First-principles data

PBEsol+DMFT gives a (110)-oriented SnCoRhTi surface in F4̄3m (6.5 Å thick film) (remark: not the ground state) an electronic heat capacity coefficient of 9.416 mJ/(mol K²).
PET-OMat, harmonic, on a structure that the potential relaxed and DFT didn't gives InTiF4 in C2/c a MLIP ratio of the top to the bottom of the first phonon gap (1 if gapless) of 1, a zero-point vibrational energy (ZPVE) from a machine-learning interatomic potential of 39.6 meV/atom and a vibrational entropy at 298 K by a learned potential of 193.2 J/(mol K).